| compound | space group | theory | resistivity times mean free path along worst axis [×10⁻¹⁶ Ω m²] |
|---|---|---|---|
| ThNi2Si2 | No. 139 | r2SCAN meta-GGA | 13.9 |
| Ba2Ag4SnSb3 | No. 115 | r2SCAN+rVV10 | 78.7 |
| CsC6 | No. 194 | r2SCAN meta-GGA | 48.7 |
| YMgB | No. 63 | r2SCAN meta-GGA | 21.3 |
| V2CSe2 | No. 164 | r2SCAN+rVV10 | 415 |
| LaAg2Al2 | No. 129 | r2SCAN meta-GGA | 19.6 |
| Ta3CoB7 | Cmcm | r2SCAN meta-GGA | 16.4 |
| Mg3PdIn3 | No. 194 | r2SCAN meta-GGA | 16.0 |